When La2FeSbO7 in Imma, no. 74 (at 600 kelvin) is calculated with r2SCAN+U, the κ_L is 1.7 W/(m·K), the lattice thermal conductivity κ_pure of isotopically pure material is 1.7 W/(m·K), the lattice thermal conductivity of a polycrystal with 100 nm grains is 1.6 W/(m·K), the lattice thermal diffusivity is 0.59 mm²/s, the volumetric specific heat at constant volume is 2.89 MJ/(m³ K) and the anharmonic linewidth/frequency (heat-capacity-weighted, %) is 7.8.